Calculated properties

Q: What does r2SCAN+U give for Mg3VO4 (#139)?
A: The total magnetic moment is 0.00 μB per formula unit.

Q: What does PBEsol give for MnAu3Cd (#11) (remark: another spin order may be lower)?
A: The total magnetic moment is 4.08 μB per formula unit.

Task: estimate the r2SCAN+U result for Cs2U3(HPO3)4(PO4)2 (C2/m).
Answer: magnetic moment 6.00 μB per formula unit

Q: What does HSE06 give for MgVGaO4 (#74) (remark: other calculations of this phase find no net moment)?
A: The total spin moment is 2.00 μB per formula unit.

Q: What does r2SCAN+U give for Ca2CeYO5 (#63) (remark: the magnetic order is undecided)?
A: The net moment is 1.00 μB per formula unit.

Task: estimate the r2SCAN+rVV10 result for Ag2HgGeTe2Se2 (C2).
Answer: total spin moment per formula unit 0.00 μB

Q: What does PBEsol give for inverse Heusler Co2NiGa (remark: another spin order may be lower)?
A: The magnetic moment is 2.97 μB/formula unit.

Q: What does r²SCAN give for Li3BN2 (P21/c)?
A: The net moment is 0.00 μB per formula unit.

Q: What does r2SCAN+rVV10 give for Ca2Ni(CN2)N (P4/mbm)?
A: The magnetic moment is 0.00 μB/formula unit.

Task: estimate the r2SCAN+rVV10 result for Cu2InS3 (#9).
Answer: magnetic moment 0.00 μB per formula unit

Task: estimate the r²SCAN result for Rb3Lu(O2)3 (P63/m).
Answer: net moment 0.00 μB per formula unit

Q: What does r²SCAN give for KBaScF6 (P3)?
A: The total magnetic moment per formula unit is 0.00 μB.